{"formula": "KNaP6", "sg": "P1", "case": "temperature: 300", "xc": "Boltzmann equation in PET-MAD, on a structure that the potential relaxed and DFT didn't", "MLIP-predicted mean relative line width of the phonon modes at 300 K from the Peierls-Boltzmann equation [%]": 9.50}